Calculated properties

[HSE06] LaPd2Zn2 (space group Fmmm): theoretical VBM–CBM gap = 0.00 eV
[r²SCAN+SOC] CaPdIn2 (space group Cmcm), (001) surface, 15.5 Å film: E_vac − E_F = 4.15 eV
[r²SCAN + SOC] bismuth copper oxide BiCuO2 (space group #12): magnitude of the valence-band spin splitting = 0.00 meV, valence-band linear Rashba/Dresselhaus spin-splitting coefficient = 0.00 eV Å, conduction-band spin splitting = 0.00 meV, spin-splitting parameter α of the conduction band = 0.00 eV Å
[r2SCAN] intermetallic PtInBi (space group #216): theoretical E_g^SOC = 0.00 eV